Calculated properties

## Sc4RhPd2Ag (space group R-3m)
r²SCAN results
imaginary part of the interband dielectric function at 3 eV: 5.6
imaginary part of the interband dielectric function at 5 eV: 11

## Ba2Pd4CuGa3 (space group P-4m2)
r²SCAN results
imaginary part of the interband dielectric function at 0.5 eV: 68
imaginary part of the interband dielectric function at 0.75 eV: 48
imaginary part of the interband dielectric function at 1 eV: 31
imaginary part of the interband dielectric function at 1.25 eV: 22
imaginary part of the interband dielectric function at 1.5 eV: 18
imaginary part of the interband dielectric function at 2 eV: 13

## La5ScSe6 (space group C2/m)
r²SCAN+rVV10 results
imaginary part of the interband dielectric function at 0.5 eV: 21
imaginary part of the interband dielectric function at 0.75 eV: 6.7
imaginary part of the interband dielectric function at 1 eV: 3.6
imaginary part of the interband dielectric function at 1.25 eV: 3.2
imaginary part of the interband dielectric function at 1.5 eV: 2.7
imaginary part of the interband dielectric function at 2 eV: 2.3

## Fe6Ga (space group R-3m)
r²SCAN results
imaginary part of the interband dielectric function at 0.5 eV: 58
imaginary part of the interband dielectric function at 0.75 eV: 40
imaginary part of the interband dielectric function at 1 eV: 32
imaginary part of the interband dielectric function at 1.25 eV: 25
imaginary part of the interband dielectric function at 1.5 eV: 21
imaginary part of the interband dielectric function at 2 eV: 18

## Nb2CuIn (space group P4/mmm)
r²SCAN results
imaginary part of the interband dielectric function at 3 eV: 17
imaginary part of the interband dielectric function at 5 eV: 9.5

## Pd4Pt5Zn2 (space group C2/m)
r²SCAN results
imaginary part of the interband dielectric function at 0.5 eV: 153
imaginary part of the interband dielectric function at 0.75 eV: 84
imaginary part of the interband dielectric function at 1 eV: 55
imaginary part of the interband dielectric function at 1.25 eV: 37
imaginary part of the interband dielectric function at 1.5 eV: 29
imaginary part of the interband dielectric function at 2 eV: 20

## Ti5Zn (space group P-62m)
r²SCAN results
imaginary part of the interband dielectric function at 3 eV: 16
imaginary part of the interband dielectric function at 5 eV: 5.5

## Ag3Zn2Ga6 (space group R-3m)
r²SCAN results
imaginary part of the interband dielectric function at 3 eV: 9.2
imaginary part of the interband dielectric function at 5 eV: 2.9